MgNa5SiAs (Pmmn) by GGA-PBE → unit cell volume 397.0 Å³, number of formula units Z 2, volume per atom 24.81 Å³
Li2ZnSnS4 (I-4) by r²SCAN → unit cell volume 341.4 Å³, number of atoms in the cell 16, volume per atom 21.34 Å³